MnFe3B4 (C2/m) by PBEsol (remark: another spin order may be lower) -> total magnetization per formula unit 5.21 μB
M'-yttrium tantalate (P2/c) by r2SCAN -> total magnetic moment 0.00 μB/formula unit